Calculated properties

Calculations on Zr2N (P42/mnm) with SevenNet-0 (machine-learned potential) yield a unit cell volume of 96.99 Å³, a number of atoms in the cell of 6 and a volume per atom of 16.17 Å³.
With r2SCAN+rVV10, we obtain for Cd$_3$Te$_4$Zn (I$\bar{4}$2m) a unit cell volume of 525.3 Å³, a number of formula units Z of 2 and a volume per atom of 32.83 Å³.
Calculations on 1T-lithium vanadium disulfide with r2SCAN meta-GGA yield a unit cell volume of 63.08 Å³ and a number of atoms in the cell of 4.
With r2SCAN meta-GGA, we obtain for Co$_3$Ni$_2$PtW$_2$ (Pmm2) a unit cell volume of 96.94 Å³ and a number of formula units Z of 1.
With GFN1-xTB (tight binding), we obtain for Ge$_4$Si$_3$Sn (P3m1) a unit cell volume (8 atoms) of 192.9 Å³.
Calculations on MoN$_4$TiZr$_2$ (Cmmm) with MACE-MPA-0 (machine-learned potential) yield a unit cell volume (16 atoms) of 179.6 Å³ and a volume per atom of 11.23 Å³.
Calculations on Cd$_5$SSe$_2$Te$_2$ (Cm) with r2SCAN meta-GGA yield a unit cell volume of 609.5 Å³, a number of formula units Z of 2 and a volume per atom of 30.47 Å³.
Calculations on In2GaAlSb4 (P-4m2) with DFT (PBEsol) yield a unit cell volume of 252.9 Å³ and a number of formula units Z of 1.
With r2SCAN meta-GGA, we obtain for HfNa$_3$S$_6$V$_2$ (C2/m) a unit cell volume of 451.4 Å³ and a number of atoms in the cell of 24.
Calculations on HgO$_8$Ru$_2$Tl (C2/m) with r2SCAN meta-GGA yield a unit cell volume of 381.6 Å³, a number of formula units Z of 2 and a volume per atom of 15.90 Å³.
With TPSS, we obtain for CaGa$_2$ (Fd$\bar{3}$m) a unit cell volume of 491.2 Å³ and a number of atoms in the cell of 24.
Calculations on LaCuAl6 (P4/mmm) with r2SCAN meta-GGA yield a unit cell volume of 153.7 Å³ and a number of formula units Z of 1.
With PBE+U, we obtain for Al$_6$GdHo (P6$_3$/mmc) a unit cell volume (Z = 2) of 312.2 Å³.
With r2SCAN meta-GGA, we obtain for Ge$_3$Nb$_{13}$ (Fm$\bar{3}$) a unit cell volume of 1109 Å³ and a number of atoms in the cell of 64.
With MACE-MPA-0 (machine-learned potential), we obtain for pyrite-type palladium diselenide a unit cell volume of 245.0 Å³, a number of atoms in the cell of 12 and a volume per atom of 20.42 Å³.
Calculations on Al$_2$Ta (I4/mmm) with DFT (PBEsol) yield a unit cell volume of 98.13 Å³ and a number of atoms in the cell of 6.
Calculations on CaHKO$_4$Si (P2$_1$) with r2SCAN meta-GGA yield a unit cell volume of 202.7 Å³ and a number of formula units Z of 2.
With DFT (PBEsol), we obtain for MgPb$_2$SnTe$_4$ (R$\bar{3}$m) a unit cell volume (hexagonal axes) of 743.6 Å³, a number of atoms in the cell of 24 and a volume per atom of 30.98 Å³.
Calculations on AuPd$_2$Sn$_2$ (C2/m) with DFT (PBEsol) yield a unit cell volume (Z = 2) of 193.8 Å³.
Calculations on Tl2HfCl6 (Fm-3m) with r2SCAN+rVV10 yield a unit cell volume (36 atoms) of 968.8 Å³.
Calculations on AgCuFr$_2$O$_4$ (Amm2) with HSE06 hybrid DFT yield a unit cell volume (Z = 2) of 392.5 Å³ and a volume per atom of 24.53 Å³.
With r2SCAN meta-GGA, we obtain for Co$_2$Np$_3$Si$_4$ (C2/m) a unit cell volume of 322.7 Å³ and a number of atoms in the cell of 18.
Calculations on LaAgCdSb2 (P3m1) with rev-vdW-DF2 yield a unit cell volume (Z = 1) of 141.9 Å³ and a volume per atom of 28.37 Å³.
Calculations on CoGa2 (P4/mmm) with r2SCAN meta-GGA yield a unit cell volume of 43.82 Å³ and a number of atoms in the cell of 3.